{"formula": "aluminum-doped 4H-SiC with a doping concentration of 10^18.8 cm⁻³, grown at 1950 °C, an anion share of 0.5 and a hydrogen pressure of 10^−1 bar", "xc": "Our DFT code (r²SCAN)", "remark": "hydrogen from H2 or its compound with the anion, whichever gives it the lower chemical potential", "log10 of the holes per cm³": 18.08, "acceptor level [eV]": 0.160, "log10 of the compensating charge per cm³": 13.65, "supersaturation [eV]": -1.26}
{"formula": "ZnTe, doped with 10^17.5 cm⁻³ P, grown at 500 °C with anion share 0.6", "xc": "HSE (33% exact exchange) defect energies in mass action", "log10 of the holes per cm³": 17.42, "supersaturation [eV]": 0.00922}
{"formula": "CuAlS₂ with 10^19 magnesium dopant atoms per cubic centimetre, synthesized at 400 °C with the anion share set to 1 and the copper share to 0.1", "xc": "VASP (PBEsol)", "log10 of the holes per cm³": 19.35, "log10 of the compensating charge per cm³": 16.3, "supersaturation [eV]": 0.0662}
{"formula": "Si with 5% Ge, doped with 10^19.23 cm⁻³ Ga, grown at 900 °C", "xc": "Our DFT code (r²SCAN)", "log10 of the holes per cm³": 19.23, "log10 of the solubility per cm³": 20.17}
{"formula": "SnS grown in a hydrogen ambient (10^0 bar, 480 °C, anion share 1) with Na at a doping level of 10^18.75 cm⁻³", "xc": "Our DFT code (r²SCAN)", "remark": "hydrogen from H2 or its compound with the anion, whichever gives it the lower chemical potential", "log10 of the holes per cm³": 20.00, "acceptor level [eV]": 0.00141, "log10 of the compensating charge per cm³": 13, "supersaturation [eV]": -0.378}
{"formula": "CuI–20% CuBr solid solution with 10^16.5 cm⁻³ Li doping, grown at 200 °C (anion share 0.9)", "xc": "VASP (PBEsol with hybrid band edges)", "log10 of the holes per cm³": 18.57, "acceptor level [eV]": 0.167, "log10 of the compensating charge per cm³": 16.72}
{"formula": "GaP–33% GaAs solid solution with 10^19.15 cm⁻³ Be doping, grown at 900 °C (anion share 0.5)", "xc": "HSE (33% exact exchange) defect energies in mass action", "log10 of the holes per cm³": 19.15, "log10 of the compensating charge per cm³": 16.57, "supersaturation [eV]": -0.157}
{"formula": "GaAs–32% AlAs solid solution with 10^20.4 cm⁻³ Mg doping, grown at 900 °C (anion share 0.5)", "xc": "VASP (PBEsol with hybrid band edges)", "log10 of the holes per cm³": 18.87, "acceptor level [eV]": 0.0323, "supersaturation [eV]": 0.328}
{"formula": "WSe₂–40% MoSe₂ solid solution with 10^20.6 cm⁻³ Nb doping, grown at 1100 °C (anion share 0.65)", "xc": "HSE06 defect energies with mass action", "log10 of the holes per cm³": 20.60, "supersaturation [eV]": -0.266}
{"formula": "beryllium-doped GaAs with a dopant concentration of 10^17 cm⁻³, grown at 750 °C and anion share 0", "xc": "Our DFT code (r²SCAN)", "log10 of the holes per cm³": 17.31, "log10 of the solubility per cm³": 19.59, "supersaturation [eV]": -0.864}
{"formula": "SnO, doped with 10^19.6 cm⁻³ Na, grown at 250 °C with anion share 1", "xc": "VASP (PBEsol with hybrid band edges)", "log10 of the holes per cm³": 19.47, "log10 of the compensating charge per cm³": 13.81}
{"formula": "WS₂–MoS₂ alloy (30% MoS₂) doped with Ta to 10^20.7 cm⁻³, grown at 1100 °C, anion share 0.75 and a hydrogen partial pressure of 10^−2 bar, with a post-growth anneal at 500 °C", "xc": "VASP (PBEsol with hybrid band edges)", "remark": "hydrogen from H2 or its compound with the anion, whichever gives it the lower chemical potential", "log10 of the holes per cm³": 20.70, "acceptor level [eV]": 0.199, "supersaturation [eV]": 0.0893}
{"formula": "magnesium-doped InSe with a dopant concentration of 10^17.2 cm⁻³, grown at 650 °C and anion share 0.7", "xc": "VASP (PBEsol with hybrid band edges)", "log10 of the holes per cm³": 0.7613}
{"formula": "InP grown in a hydrogen ambient (10^0 bar, 1000 °C, anion share 0.7) with Mg at a doping level of 10^18.4 cm⁻³", "xc": "Our DFT code (r²SCAN)", "log10 of the holes per cm³": 18.31, "supersaturation [eV]": -0.624}
{"formula": "CuI co-doped with 10^15.1 cm⁻³ S and 10^15 cm⁻³ Cd and grown at 350 °C with an anion share of 0.75", "xc": "HSE (33% exact exchange) defect energies in mass action", "log10 of the holes per cm³": 20.12, "log10 of the compensating charge per cm³": 13.91, "log10 of the solubility per cm³": 17.57, "supersaturation [eV]": -0.306}
{"formula": "thallium-doped SnSe with a dopant concentration of 10^18.8 cm⁻³, grown at 400 °C and anion share 1", "xc": "VASP (PBEsol with hybrid band edges)", "log10 of the holes per cm³": 18.88, "acceptor level [eV]": 0.00128, "log10 of the compensating charge per cm³": 12.86, "supersaturation [eV]": -0.434}
{"formula": "4H polytype of SiC containing 10^17.9 Al dopant atoms/cm³ after 1400 °C growth in a 10^−3 bar hydrogen ambient with anion share 1 followed by annealing at 1250 °C", "xc": "Our DFT code (r²SCAN)", "remark": "hydrogen from H2 or its compound with the anion, whichever gives it the lower chemical potential", "log10 of the holes per cm³": 17.38, "supersaturation [eV]": -1.16}
{"formula": "AlSb doped to 10^17.6 cm⁻³ with magnesium, grown at 450 °C in 10^−1 bar of hydrogen with the anion chemical potential a fraction 0.5 of the way from the anion-poor to the anion-rich limit, and subsequently annealed at 450 °C", "xc": "Our DFT code (r²SCAN)", "log10 of the holes per cm³": 17.53, "supersaturation [eV]": -0.351}
{"formula": "MoTe₂–15% MoSe₂ solid solution with 10^19.4 cm⁻³ Nb doping, grown at 675 °C (anion share 0.1)", "xc": "VASP (PBEsol with hybrid band edges)", "log10 of the holes per cm³": 18.77, "supersaturation [eV]": -0.492}
{"formula": "MoS₂–45% WS₂ solid solution with 10^20.43 cm⁻³ Nb doping, grown at 900 °C (anion share 0.8)", "xc": "VASP (PBEsol)", "log10 of the holes per cm³": 20.43, "log10 of the solubility per cm³": 20.83, "supersaturation [eV]": -0.267}
{"formula": "gallium-doped germanium grown at 900 °C with a dopant concentration of 10^19.85 cm⁻³", "xc": "Our DFT code (r²SCAN)", "log10 of the holes per cm³": 19.85, "supersaturation [eV]": -0.778}
{"formula": "diamond (C), doped with 10^19.4 cm⁻³ B, grown at 1700 °C with 10^−1 bar of hydrogen, annealed at 600 °C", "xc": "VASP (PBEsol)", "remark": "hydrogen from H2 or its compound with the anion, whichever gives it the lower chemical potential", "log10 of the holes per cm³": 18.27, "log10 of the solubility per cm³": 20.32, "supersaturation [eV]": -0.800}
{"formula": "WSe₂ doped to 10^20 cm⁻³ with niobium, grown at 675 °C in 10^−0.5 bar of hydrogen with the anion chemical potential a fraction 0.6 of the way from the anion-poor to the anion-rich limit, and subsequently annealed at 650 °C", "xc": "HSE06 defect energies with mass action", "log10 of the holes per cm³": 19.28, "supersaturation [eV]": -0.392}
{"formula": "GaAs doped to 10^17.44 cm⁻³ with zinc, grown at 600 °C in 10^−4 bar of hydrogen with the anion chemical potential a fraction 0.4 of the way from the anion-poor to the anion-rich limit, and subsequently annealed at 600 °C", "xc": "VASP (PBEsol)", "log10 of the holes per cm³": 17.40, "acceptor level [eV]": 0.0212, "supersaturation [eV]": -0.864}